First-principles data

Formula  Symmetry  System  Functional  Remark  Result  lab value
Rb4Ag3Cl10  I4/mmm  -  r²SCAN+rVV10  -  bulk modulus K 33 GPa  -
Tl<sub>4</sub>SrTe<sub>3</sub>  I4/mcm  -  r²SCAN+rVV10  -  shear modulus G 16 GPa; E 42 GPa  -
Sr<sub>2</sub>Ti<sub>3</sub>O<sub>8</sub>  C2/m  -  r²SCAN+U  -  volumetric mass density 4.83 g/cm³  -
MnHC2O3  P21/c  -  r2SCAN  -  T<sub>MF</sub> 47 K; Curie–Weiss temperature -68 K; energy width of the spin-wave spectrum 5.7 meV; maximum spin-wave velocity 1.2 km/s  -
α-SnO  P4/nmm  O migration by the vacancy mechanism, path: the easiest  r²SCAN+rVV10 on a learned potential's paths  -  migration energy barrier 1.25 eV  -
YScSb<sub>2</sub>  -  (001)-oriented film, about 8 Å thick ({110} on the underlying cubic axes)  HSEsol  -  computed band gap 0.00 eV  -
diiron carbide  I4/mcm  -  HSE06  doubtful  E<sub>form</sub> 0.49 eV atom⁻¹  Fe2C (phase not stated): formation enthalpy 4.93 kcal/mol (298 K)
HfTi<sub>3</sub>Ru<sub>4</sub>  Pmmm  -  r2SCAN  -  V/N 15.1 Å^3/atom  -
CrFe<sub>2</sub>Rh<sub>3</sub>  Cmmm  -  PET-OMat-S (machine-learned potential)  without LO-TO splitting  highest phonon wavenumber at q = 0 (without LO–TO splitting) 258 cm-1  -
TlNbSe<sub>3</sub>  P2<sub>1</sub>2<sub>1</sub>2<sub>1</sub>  temperature: 300  derived from AMSET without the carriers' screening of phonons (r²SCAN's bands fitted to HSE06's, with spin-orbit coupling), and from the phonons' Boltzmann equation (r²SCAN+rVV10)  -  peak n-type ZT at 600 K with the lattice thermal conductivity scaled from 300 K 0.55  -
forsterite (Mg2SiO4)  Pnma  Li on Mg's site, site 4a at 0 0 0, in the growth that favours it most  r²SCAN with HSE06 band edges  further charges may be stable  ΔE<sub>f</sub>(q = 0) with the Fermi energy at the VBM 1.41 eV; ΔE<sub>f</sub>(q = -1) with the Fermi energy at the VBM 3.28 eV  -
BiSbTe<sub>3</sub>  R3m  -  r²SCAN+rVV10  -  mean on-site interatomic force constant (IFC) for Bi 72 N/m; mean on-site interatomic force constant (IFC) for Sb 65 N/m; mean on-site interatomic force constant (IFC) for Te 66 N/m  -
In4Al2P3Sb2As  R3  -2.25% biaxial strain in the (10-10) plane  PBEsol0  -  computed band gap 1.09 eV  -
HfPb2GeO8  Immm  -  PET-MAD-S 1.6+D3(BJ) (machine-learned potential)  -  lowest ω<sub>opt</sub>(Γ) (< 0 if imaginary) 55.16 cm-1  -
Ag<sub>6</sub>ZnSn  Pmm2  -  r2SCAN  -  line resistivity at 8 nm linewidth and 300 K (square cross-section, r2SCAN) 17.6 μΩ cm  -
copper metaborate  Pc  -  r²SCAN+U  -  volumetric mass density 4.29 g/cm³; energy relative to the most stable decomposition products 104 meV atom⁻¹  CuB2O4 (tetragonal, I-42d): density 3.859 g/cm³
YFe3Al9  C2/m  -  r2SCAN  -  E<sub>form</sub> -0.34 eV atom⁻¹  -
Li4OsO5  I4/m  -  r²SCAN shifted to the HSE06 gap  -  computed absorption onset relative to the band gap 0.15 eV; absorption threshold for vertical transitions at α = 10 μm⁻¹ 1.88 eV; 589 nm absorption coefficient due to k-conserving transitions 11 per μm; ideal solar conversion efficiency of a 0.5 micron thick PV cell without phonon-assisted absorption 23.4 %  -
SrPdSi  P2<sub>1</sub>3  (201) facet  r2SCAN  -  specific surface energy 1.06 J/m^2  -
InMo<sub>6</sub>S<sub>8</sub>  R-3  -  r2SCAN  -  ε<sub>2</sub>^inter(0.5 eV) 20; ε<sub>2</sub>^inter(0.75 eV) 24; ε<sub>2</sub>^inter(1 eV) 13; ε<sub>2</sub>^inter(1.25 eV) 7.9; ε<sub>2</sub>^inter(1.5 eV) 7.4; ε<sub>2</sub>^inter(2 eV) 12  -
Ba<sub>3</sub>GeAs  P2<sub>1</sub>/m  -  HSE06  -  computed band gap 0.00 eV  -
Co<sub>2</sub>VO<sub>3</sub>(PO<sub>4</sub>)  Cm  -  HSE06  -  magnitude of the largest Co magnetic moment within atomic spheres 2.61 Bohr magnetons  -
CsRbHgCl<sub>4</sub>  P2<sub>1</sub>/m  -  r²SCAN+rVV10  -  convex hull distance ΔE<sub>hull</sub> 28 meV atom⁻¹; atomisation energy per atom 2.79 eV atom⁻¹; volumetric mass density 4.09 g/cm³; formation energy with SOC -1.703 eV atom⁻¹  -
BaMg4Ga2Si  P4/mmm  -  PET-MAD-S 1.6 (machine-learned potential)  -  arithmetic mean of the Voigt and Reuss shear moduli 31.40 GPa; Hill-averaged Young's modulus 76.61 GPa; stiffness matrix element C11 79.51 GPa; stiffness matrix element C12 31.29 GPa; stiffness matrix element C13 26.35 GPa; stiffness matrix element C33 83.18 GPa  -